Calculated properties

We ran r²SCAN on YNi12 (I4/mmm) and found that its Vzz at the Y nucleus is 0.13 ×10²¹ V/m² and its yttrium electric field gradient (EFG) asymmetry parameter is 0.00.
When FePO4 (Pna21) is calculated with r2SCAN+U, the Vzz at the Fe nucleus is 1.20 ×10²¹ V/m², the iron electric field gradient (EFG) asymmetry parameter is 0.78, the Vzz at the P nucleus is -0.30 ×10²¹ V/m² and the phosphorus electric field gradient (EFG) asymmetry parameter is 0.11.
We ran r²SCAN on HfP2 (I4/mcm) and found that its Vzz at the Hf nucleus is -6.05 ×10²¹ V/m², its hafnium electric field gradient (EFG) asymmetry parameter is 0.00, its Hf quadrupolar coupling constant CQ (absolute value) is 493 MHz, its maximum hafnium nuclear quadrupole resonance (NQR) frequency is 106 MHz, its Vzz at the P nucleus is 6.25 ×10²¹ V/m² and its phosphorus electric field gradient (EFG) asymmetry parameter is 0.49.
When ZrCl4 (Pca21) is calculated with r2SCAN+rVV10, the Vzz at the Zr nucleus is -3.51 ×10²¹ V/m², the zirconium electric field gradient (EFG) asymmetry parameter is 0.33, the Zr quadrupolar coupling constant CQ (absolute value) is 15.0 MHz and the maximum zirconium nuclear quadrupole resonance (NQR) frequency is 4.40 MHz.
We ran r2SCAN+rVV10 on C6H16Cl2N4O10 (P21/c) and found that its Vzz at the Cl nucleus is -1.01 ×10²¹ V/m², its chlorine electric field gradient (EFG) asymmetry parameter is 0.63, its Cl quadrupolar coupling constant CQ (absolute value) is 1.99 MHz and its maximum chlorine nuclear quadrupole resonance (NQR) frequency is 1.06 MHz.
We ran r2SCAN+U+rVV10 on C2H7Cl2MnNO2 (C2/c) and found that its Vzz at the N nucleus is 0.86 ×10²¹ V/m², its nitrogen electric field gradient (EFG) asymmetry parameter is 0.88, its N quadrupolar coupling constant CQ (absolute value) is 0.424 MHz, its maximum nitrogen nuclear quadrupole resonance (NQR) frequency is 0.411 MHz, its Vzz at the Mn nucleus is -3.97 ×10²¹ V/m² and its manganese electric field gradient (EFG) asymmetry parameter is 0.84.
When K2UPuO6 (Fm-3m) is calculated with r2SCAN+U, the Vzz at the K nucleus is 0.062 ×10²¹ V/m², the potassium electric field gradient (EFG) asymmetry parameter is 0.00, the K quadrupolar coupling constant CQ (absolute value) is 0.091 MHz, the maximum potassium nuclear quadrupole resonance (NQR) frequency is 0.045 MHz, the Vzz at the O nucleus is 2.19 ×10²¹ V/m² and the oxygen electric field gradient (EFG) asymmetry parameter is 0.17.
When CaTiPt2Al (I-4m2) is calculated with r²SCAN, the Vzz at the Ca nucleus is 2.69 ×10²¹ V/m², the calcium electric field gradient (EFG) asymmetry parameter is 0.00, the Ca quadrupolar coupling constant CQ (absolute value) is 2.66 MHz, the maximum calcium nuclear quadrupole resonance (NQR) frequency is 0.569 MHz, the Vzz at the Ti nucleus is 1.57 ×10²¹ V/m² and the titanium electric field gradient (EFG) asymmetry parameter is 0.00.